First-principles data

Compound	Space group	System	Theory	Average distance d_avg from Se to the 6 nearest atoms [Å]
orthorhombic Ca2Pb4Te3Se3	Pmmm	periodic 1/1 multilayer	HSE06	3.156